Computed values

Q: What does r2SCAN with HSE06 band edges give for the Gd/InAs (100) metal-semiconductor junction (remark: this method failed a lab check: a barrier's change between two contacts on one III–V crystal; this method failed a lab check: a barrier's change between two nitrides or other such compounds on Si or Ge; 4f levels left out)?
A: The electron barrier is -0.671 eV and the hole barrier is 0.921 eV.

Q: What does r²SCAN give for Au3 Ga4 La2 Sc1 (space group P-4m2)?
A: The permittivity at 633 nm (ε1) is -2.1 and the permittivity at 633 nm (ε2) is 20.